DFT results

1. Na₂BeGeSe₂S₂ (C2, No. 5): DFT-LDA unit cell volume 335.3 Å³, number of formula units Z 2
2. AlTaO4 (F-43m): r2SCAN meta-GGA unit cell volume 567.9 Å³, number of atoms in the cell 24
3. beryllium zinc telluride Be₃ZnTe₄ (P4̄3m, No. 215): r2SCAN meta-GGA unit cell volume 191.9 Å³, number of formula units Z 1
4. cubic rubidium tin iodide: WC unit cell volume 237.0 Å³, number of atoms in the cell 5
5. cesium uranium sulfide CsUS₃ (Pm3̄m, No. 221): r2SCAN+rVV10 unit cell volume (Z = 1) 142.2 Å³
6. alpha-lithium gallate: r2SCAN meta-GGA unit cell volume (hexagonal axes) 105.5 Å³, number of atoms in the cell 12
7. Mg2CdO3 (P21/m): SevenNet-l3i5+D3(BJ) (machine-learned potential) unit cell volume (Z = 2) 128.1 Å³
8. ordered YAs₀.₈P₀.₂ (I4/m, No. 87): r2SCAN meta-GGA unit cell volume 487.0 Å³, number of atoms in the cell 20
9. WC-type molybdenum mononitride (P6̄m2, No. 187): GGA-PBE unit cell volume (2 atoms) 20.52 Å³, volume per atom 10.26 Å³
10. Ba2Zr2O5 (P4/mmm): SevenNet-0 (machine-learned potential) unit cell volume (Z = 1) 152.6 Å³, volume per atom 16.96 Å³
11. sodium lithium gold oxide NaLi₂AuO₂ (Pnnm, No. 58): r2SCAN meta-GGA unit cell volume 146.6 Å³, number of atoms in the cell 12, volume per atom 12.22 Å³
12. Ta (Im-3m): GGA-PBE unit cell volume 36.56 Å³, number of atoms in the cell 2
13. CoPt3Cu4 (C2): MACE-MPA-0 (machine-learned potential) unit cell volume 213.7 Å³, number of formula units Z 2, volume per atom 13.36 Å³
14. lithium indium iodide Li₄In₃I₁₃ (P4̄3m, No. 215): GGA-PBE unit cell volume 1743 Å³, number of atoms in the cell 20, volume per atom 87.15 Å³
15. CoIr₅ intermetallic (Cmmm, No. 65): r2SCAN meta-GGA unit cell volume (12 atoms) 165.2 Å³
16. hafnium zirconium silicide Hf₂ZrSi₂ (P4/mbm, No. 127): r2SCAN meta-GGA unit cell volume (Z = 2) 181.9 Å³
17. K2TaNbO6 (R3m): GGA-PBEsol unit cell volume (hexagonal axes) 381.9 Å³, number of formula units Z 3, volume per atom 12.73 Å³
18. nickel trichloride (NiCl₃) (P312, No. 149): r2SCAN+U+rVV10 unit cell volume 504.5 Å³, number of atoms in the cell 24
19. rubidium lithium magnesium selenide RbLiMgSe₂ (I4̄m2, No. 119): HSEsol unit cell volume 255.1 Å³, number of atoms in the cell 10
20. RuCuGaAl (F-43m): MACE-MPA-0 (machine-learned potential) unit cell volume 211.9 Å³, number of atoms in the cell 16
21. Be2I3Br (Cm): PBE+D3(BJ) unit cell volume (12 atoms) 383.6 Å³
22. scandium silicide ScSi₃ (I4/mmm, No. 139): r2SCAN meta-GGA unit cell volume (16 atoms) 288.3 Å³, volume per atom 18.02 Å³
23. Cu₂MgGeSe₄ (I4̄2m, No. 121): OFR2 unit cell volume (16 atoms) 355.5 Å³
24. PtI₂Br₂ (P2/m, No. 10): DFT-LDA unit cell volume 137.2 Å³, number of atoms in the cell 5